Calculated properties

AuSn2P (R3m) by DFT-r2SCAN => energy above hull 122 meV/atom, cohesive energy 3.31 eV/atom, states at Fermi level 0.32 per eV per atom, unenhanced Sommerfeld coefficient 3.00 mJ/(mol K²), density 8.61 g/cm³, formation energy with spin-orbit coupling 0.035 eV/atom
Zr2Pd2AgAuIn2 (P-4m2) by DFT-r2SCAN => energy above hull 48 meV/atom, cohesive energy 4.39 eV/atom, states at Fermi level 0.39 per eV per atom, unenhanced Sommerfeld coefficient 7.36 mJ/(mol K²), density 10.4 g/cm³, formation energy with spin-orbit coupling -0.566 eV/atom
Li3MnPdO6 (C2) by DFT-r2SCAN => energy above hull 113 meV/atom, cohesive energy 4.23 eV/atom, states at Fermi level 0.34 per eV per atom, unenhanced Sommerfeld coefficient 8.7 mJ/(mol K²), density 4.44 g/cm³
Ta2VB6 (P6/mmm) by DFT-r2SCAN => energy above hull 43 meV/atom, cohesive energy 7.13 eV/atom, states at Fermi level 0.29 per eV per atom, unenhanced Sommerfeld coefficient 6.21 mJ/(mol K²), density 10.02 g/cm³, formation energy with spin-orbit coupling -0.712 eV/atom
Sc4AgIn2Ga (R-3m) by DFT-r2SCAN => energy above hull 52 meV/atom, cohesive energy 3.81 eV/atom, states at Fermi level 0.80 per eV per atom, unenhanced Sommerfeld coefficient 15.12 mJ/(mol K²), density 5.82 g/cm³
YCu3Ni4O12 (Im-3) by r²SCAN+U => energy above hull 12 meV/atom, states at Fermi level 0.16 per eV per atom, unenhanced Sommerfeld coefficient 7.4 mJ/(mol K²), density 6.32 g/cm³
Mg6PtAg2 (P-3m1) by DFT-r2SCAN => energy above hull 77 meV/atom, cohesive energy 2.71 eV/atom, states at Fermi level 0.30 per eV per atom, unenhanced Sommerfeld coefficient 6.39 mJ/(mol K²), density 5.52 g/cm³, formation energy with spin-orbit coupling -0.289 eV/atom
Pd6AgAs (C2/m) by DFT-r2SCAN => energy above hull 57 meV/atom, cohesive energy 3.96 eV/atom, states at Fermi level 0.52 per eV per atom, unenhanced Sommerfeld coefficient 9.76 mJ/(mol K²), density 11.08 g/cm³
TaV5W6 (Immm) by DFT-r2SCAN => energy above hull 54 meV/atom, cohesive energy 6.65 eV/atom, states at Fermi level 0.82 per eV per atom, unenhanced Sommerfeld coefficient 23.0 mJ/(mol K²), density 14.35 g/cm³, formation energy with spin-orbit coupling -0.048 eV/atom
TaCrRh6 (P4/mmm) by DFT-r2SCAN => energy above hull 33 meV/atom, cohesive energy 5.88 eV/atom, states at Fermi level 0.74 per eV per atom, unenhanced Sommerfeld coefficient 14.00 mJ/(mol K²), density 12.58 g/cm³, formation energy with spin-orbit coupling -0.368 eV/atom
Cu2O3 (Cmmm) by DFT-r2SCAN => energy above hull 79 meV/atom, cohesive energy 3.81 eV/atom, states at Fermi level 0.22 per eV per atom, unenhanced Sommerfeld coefficient 2.55 mJ/(mol K²), density 5.89 g/cm³
Nb12Sn3As (Pmmm) by DFT-r2SCAN => energy above hull 26 meV/atom, cohesive energy 5.89 eV/atom, states at Fermi level 1.20 per eV per atom, unenhanced Sommerfeld coefficient 45.4 mJ/(mol K²), density 8.81 g/cm³, formation energy with spin-orbit coupling -0.272 eV/atom
ThSiH (Cmcm) by DFT-r2SCAN => energy above hull 0.0 meV/atom, cohesive energy 5.01 eV/atom, states at Fermi level 0.41 per eV per atom, unenhanced Sommerfeld coefficient 2.91 mJ/(mol K²), density 8.64 g/cm³, formation energy with spin-orbit coupling -0.698 eV/atom
BaCu2BiSb (P4/nmm) by r²SCAN+rVV10 => energy above hull 23 meV/atom, cohesive energy 3.67 eV/atom, states at Fermi level 0.31 per eV per atom, unenhanced Sommerfeld coefficient 3.70 mJ/(mol K²), density 8.17 g/cm³, formation energy with spin-orbit coupling -0.486 eV/atom
BaPtBiAs (Cmcm) by r²SCAN+rVV10 => energy above hull 21 meV/atom, cohesive energy 4.36 eV/atom, states at Fermi level 0.32 per eV per atom, unenhanced Sommerfeld coefficient 3.00 mJ/(mol K²), density 9.52 g/cm³, formation energy with spin-orbit coupling -0.856 eV/atom
Sc3MgAu2 (Pmc2_1) by DFT-r2SCAN => energy above hull 18 meV/atom, cohesive energy 4.11 eV/atom, states at Fermi level 0.63 per eV per atom, unenhanced Sommerfeld coefficient 8.88 mJ/(mol K²), density 7.36 g/cm³, formation energy with spin-orbit coupling -0.709 eV/atom